First-principles data

We ran r2SCAN+rVV10 on CsY(CN2)2 [R-3m, #166] and found that its unit cell volume (hexagonal axes, Z = 3) is 413.8 Å³.

When Ni2AuZn3 [P4/mmm, #123] is calculated with optB88-vdW, the unit cell volume (Z = 1) is 81.05 Å³.

We ran r2SCAN+U on Co5Mn2O8 [Immm, #71] and found that its unit cell volume is 309.9 Å³ and its number of formula units Z is 2.

We ran DFT (PBEsol) on Cd3GeTe4 [Pm-3m, #221] and found that its unit cell volume is 213.0 Å³ and its number of formula units Z is 1.

We ran r2SCAN meta-GGA on HgIr2Se4 [Fd-3m, #227] and found that its unit cell volume (56 atoms) is 1240 Å³.

When NiIr3Ga4 [I4/mmm, #139] is calculated with r2SCAN meta-GGA, the unit cell volume is 217.1 Å³ and the number of formula units Z is 2.

We ran r2SCAN meta-GGA on In3GaN4 [Pm-3m, #221] and found that its unit cell volume is 95.92 Å³ and its number of formula units Z is 1.

When SrTaVO6 [P2_1/c, #14] is calculated with r2SCAN meta-GGA, the unit cell volume is 500.0 Å³, the number of atoms in the cell is 36 and the volume per atom is 13.89 Å³.